| Formula | Space group | Case | Method | Remark | Result | measured |
|---|---|---|---|---|---|---|
| LaBi3Se6 | P21/m | interstitial Se | r²SCAN+rVV10 with HSE06 band edges | further charges may be stable | emission width at 300 K (electron capture at charge -1) 0.34 eV | - |
| double perovskite NbLuCa2O6 | - | holes | r²SCAN + SOC | - | Seebeck coefficient at 300 K (doping 1e+18 per cm³) 720 μV/K; Seebeck coefficient at 300 K (doping 1e+19 per cm³) 522 μV/K; Seebeck coefficient at 300 K (doping 1e+20 per cm³) 330 μV/K; Seebeck coefficient at 300 K (doping 1e+21 per cm³) 162 μV/K | - |
| trigonal Tl2Y2SSe3 | P3m1, No. 156 | - | r²SCAN | - | volume 28 Å³ per atom | - |
| triclinic Ni3Na2O5 | P-1, No. 2 | - | r²SCAN+U+rVV10 | - | volume 10 Å³ per atom | - |
| tetragonal Pr2O2Te | I4/mmm, No. 139 | nitrogen incorporated on the tellurium sublattice (N_Te), in the growth environment that most promotes this defect | r²SCAN with HSE06 band edges | - | formation energy with Fermi level in mid gap 2.19 eV | - |
| RbSn2VF8 | P-1 | - | HSE06 | - | sizes of the largest moments within atomic spheres (V) 1.52 μB | - |
| orthorhombic SnHfCuS3 | Pmma, No. 51 | 119Sn Mössbauer spectroscopy | r²SCAN+rVV10 | - | isomer shift against CaSnO3 or SnO2 (Sn) 3.41 mm/s; quadrupole splitting (Sn) 2.24 mm/s; field gradient Vzz (Sn) -27.0 ×10²¹ V/m²; field gradient's asymmetry (Sn) 0.14 | - |
| YCo3B2 | P6/mmm | - | r²SCAN | - | states at the Fermi level per eV per atom of its element (Y 4d) 0.20; states at the Fermi level per eV per atom of its element (Co 3d) 0.40; states at the Fermi level per eV per atom of its element (B 2p) 0.18 | - |
| tetragonal Cu2SrO4 | I41/a, No. 88 | at a temperature of 600 K | r²SCAN | - | median free path (heat carriers) 31 nm; median speed (heat carriers) 3.0 km/s; median lifetime (heat carriers) 9.2 ps | - |
| 2H-Ge | - | - | r²SCAN | - | rms displacement along one axis at 0 K (Ge) 0.040 Å | - |
| monoclinic V2MgO6 | C2/m, No. 12 | - | r²SCAN | - | rms displacement along one axis at 0 K (Mg) 0.057 Å; rms displacement along one axis at 0 K (V) 0.038 Å; rms displacement along one axis at 0 K (O) 0.062 Å | - |
| CuAu(101) on MoO2(100) (tugarinovite structure) | - | - | r²SCAN+rVV10 | - | work of separation 1.22 J/m²; work of adhesion (at most twice the metal's surface energy) 1.22 J/m²; contact angle 98 degrees; spacing 1.79 Å | - |
| YF3 | - | O migration by the interstitial mechanism, orthorhombic, charge 0 | RPA+ on r²SCAN's orbitals | this method missed its lab check | migration barrier (in all three dimensions) 0.82 eV | - |
| NaGe3SbTe5 | R3m | - | r²SCAN+rVV10 shifted to the HSE06 gap | - | refractive index at 589 nm (across c) 5.50; refractive index at 589 nm (along c) 8.23 | - |
| monoclinic K2SeCl8 | C2/m, No. 12 | - | r²SCAN+rVV10 | - | nearest neighbours (Cl–Cl) 2.04 Å; nearest neighbours (Se–Cl) 2.39 Å; nearest neighbours (K–Cl) 3.14 Å | - |
| elpasolite Cs2NaScF6 | Fm-3m | - | r²SCAN | - | energy above hull 0.0 meV/atom; cohesive energy 4.76 eV/atom; density 4.33 g/cm³ | - |
| NiPd2Sn8 | P-1 | - | r²SCAN | - | states at the Fermi level per eV per atom of its element (Ni 3d) 0.42; states at the Fermi level per eV per atom of its element (Pd 4d) 0.19; states at the Fermi level per eV per atom of its element (Sn 5s) 0.082; states at the Fermi level per eV per atom of its element (Sn 5p) 0.44 | - |
| cubic Zn4MoV | F-43m, No. 216 | - | r²SCAN | - | elastic constant (C11) 263 GPa; elastic constant (C12) 61.8 GPa; elastic constant (C44) 89.4 GPa | - |
| HfZrIr6 | P4/mmm | - | r²SCAN | - | permittivity at 633 nm (ε1) 2.8; permittivity at 633 nm (ε2) 22 | - |
| tetragonal ZnCd2MgSe4 | I-4, No. 82 | at a temperature of 300 K | r²SCAN+rVV10 | - | frequency below which heat is carried (50%) 28 cm-1; frequency below which heat is carried (90%) 73 cm-1 | - |
| rhombohedral AuSbS2 | R-3m, No. 166 | - | r²SCAN+rVV10 | - | theoretical least direct gap 1.88 eV; theoretical band gap with spin-orbit coupling 0.48 eV | - |
| monoclinic WVScO7 | P21/c, No. 14 | - | r²SCAN+rVV10 | - | energy of formation -2.8 eV per atom | - |
| trigonal MnAgTeO6 | P-31c, No. 163 | - | r²SCAN | - | magnetisation 0.22 T; spin polarisation at Fermi level 100 % | - |
| (11-24) hexagonal AgCuSr2As2 surface | P-6m2, No. 187 | AgCuSr2As2 termination above AgCuSr2As2, from the bulk band edges | r²SCAN | - | surface ionization energy 3.0 eV | - |
| CuPd (110) deposited on CaF2 (111) (fluorite structure) | - | - | r²SCAN+rVV10 with HSE06 band edges | - | electron barrier 4.20 eV | - |
| Sr2NiPd3Sn4 | P-4m2 | - | r²SCAN | - | resistivity times mean free path along worst axis 35.8 ×10⁻¹⁶ Ω m² | - |
| amorphous Ti0.7Si0.3O2 in contact with 1L-WS2 | - | - | dielectric-dependent PBE0 | a learned potential made the glass; this method failed its lab check | theoretical insulator gap 5.901 eV | - |
| hexagonal LaTeF | P-6m2, No. 187 | - | HSE06 | - | theoretical band gap 1.4 eV | - |
| MgS2 | Pa-3 | electrons | HSE06 + SOC | - | Seebeck coefficient at 600 K (doping 1e+18 per cm³) -734 μV/K; Seebeck coefficient at 600 K (doping 1e+19 per cm³) -536 μV/K; Seebeck coefficient at 600 K (doping 1e+20 per cm³) -340 μV/K; Seebeck coefficient at 600 K (doping 1e+21 per cm³) -156 μV/K | - |
| alpha-LiBO2 | - | - | GGA-PBEsol | - | energy of formation -2.4 eV per atom | formation enthalpy -1032.2 kJ/mol, or -2.6745 eV/atom (298.15 K) |
| trigonal PtZrS3Te | P3m1, No. 156 | - | LDA | - | lowest optical phonon at the zone centre (negative if imaginary) 39.18 cm⁻¹ | - |
| tetragonal BeLiAs | P4/nmm, No. 129 | - | diffusion Monte Carlo on cohesion (with LDA's fixed nodes, against r²SCAN+rVV10) | - | correction by diffusion Monte Carlo to the cohesive energy -0.25 eV per atom | - |